* cubic BaMgGe in F-43m: PBEsol mean linear thermal expansion coefficient at 300 K 17.05 10⁻⁶/K, mean Grüneisen parameter at 300 K 1.376, heat capacity at constant pressure at 300 K 73.80 J/(mol K), entropy at 298.15 K 121.62 J/(mol K)
* monoclinic Fe₂AsSe₃ in Pm: r2SCAN energy above hull 85 meV/atom, cohesive energy 3.55 eV/atom, states at Fermi level 0.06 per eV per atom, unenhanced Sommerfeld coefficient 0.90 mJ/(mol K²), density 7.12 g/cm³
* tetragonal Nb₂NiPd₉ in P4/mmm: r2SCAN energy above hull 39 meV/atom, cohesive energy 4.84 eV/atom, states at Fermi level 0.37 per eV per atom, unenhanced Sommerfeld coefficient 10.4 mJ/(mol K²), density 11.14 g/cm³
* Fe3GaGe2 in P6/mmm: r2SCAN heat capacity at constant pressure at 300 K 141.6 J/(mol K), specific heat at 300 K 0.370 J/(g K), electrons part of heat capacity 1.2 J/(mol K)